Computed values

According to rVV10, KC2N5H4O6 (space group No. 1) (remark: doubtful) has an electron band mass of 3.70 m_e.